DFT results

At the dielectric-dependent PBE0 level, a-Si<sub>0.9</sub>Dy<sub>0.1</sub>O<sub>1.19</sub>N<sub>0.51</sub>/4H-SiC (remark: a learned potential made the glass; 4f levels left out) shows a calculated E<sub>g</sub> of the dielectric of 6.853 eV.
At the r²SCAN level, HfTiZr<sub>2</sub>O<sub>2</sub> in No. 1 shows a ρ of 8.174 g/cm³, a nearest-neighbor distance averaged over all atoms of 2.237 angstrom, a lattice parameter a of 6.012 angstrom, a b lattice parameter of 6.013 angstrom and a unit-cell edge length c of 6.367 angstrom.
At the r²SCAN with spin–orbit coupling level, InSb<sub>3</sub>S<sub>6</sub> in No. 11 (remark: The undoped crystal's own electrons and holes change the coefficient by 10 μV/K or more up to 10¹⁸ per cm³ at 900 K, and the second set's often at heavier doping and lower temperature too. Those values hang on the gap, and on giving electrons and holes the same relaxation time. r2SCAN usually makes a gap too narrow. HSE06 gives these bands a gap of 1.73 eV) shows an undoped electrical conductivity over relaxation time at 900 K of 0.0039 ×10¹⁸ per Ω m s.
According to r²SCAN, SrGa<sub>2</sub>(P<sub>2</sub>O<sub>7</sub>)<sub>2</sub> in No. 2 (remark: without LO-TO splitting) has an ω<sub>max</sub>(Γ) of 1242 cm-1.
According to r²SCAN, SrRh2O6 in P-31m has a convex hull distance ΔE<sub>hull</sub> of 34 meV/atom, a cohesive energy of 4.62 eV atom⁻¹ and a ρ of 5.21 g/cm³.
At the r²SCAN with spin–orbit coupling level, SrAlSbO<sub>5</sub> in No. 15 shows a valence-band spin splitting Δ<sub>v</sub> of 0.00 meV, a valence-band spin-splitting coefficient α of 0.00 eV Å, a magnitude of the conduction-band spin splitting of 0.00 meV and a spin-splitting parameter α of the conduction band of 0.00 eV Å.
According to GGA-PBEsol, Li<sub>2</sub>Fe<sub>4</sub>B<sub>5</sub> in No. 69 has a cell volume per atom of 9 Å³/atom.
At the r²SCAN+U+rVV10 level, (NH<sub>4</sub>)<sub>2</sub>MoF<sub>6</sub> in No. 164 shows a molybdenum site moment of 1.11 μ_B.
According to r²SCAN+U, YScCr2O8 in F222 has an average second-order on-site IFC of Y atoms of 223 N/m, an average second-order on-site IFC of Sc atoms of 129 N/m, an average second-order on-site IFC of Cr atoms of 723 N/m and an average second-order on-site IFC of O atoms of 227 N/m.
According to r²SCAN, CaSc3Pt4 in P4/mmm has a lightness in the CIE L*a*b* color space of 81, an a* of -6, a b* (CIELAB color) of 26 and a CIELAB chroma C* of 26.
At the GGA-PBEsol level, WO<sub>3</sub> in No. 113 shows a wavenumber of the lowest-lying optical phonon at the Brillouin zone centre (negative if imaginary) of -38.08 cm-1.
According to HSE06 with spin–orbit coupling, p-type carriers in C<sub>2</sub>H<sub>5</sub>KN<sub>3</sub>O<sub>3</sub>PS<sub>2</sub> in No. 2 (remark: The holes are so heavy that they may hop rather than move in bands, which the calculation assumes) has a Seebeck coefficient at 900 K and a carrier concentration of 1e+18 cm⁻³ of 766 μV/K, a Seebeck coefficient at 900 K and a carrier concentration of 1e+19 cm⁻³ of 567 μV/K, a Seebeck coefficient at 900 K and a carrier concentration of 1e+20 cm⁻³ of 368 μV/K and a Seebeck coefficient at 900 K and a carrier concentration of 1e+21 cm⁻³ of 165 μV/K.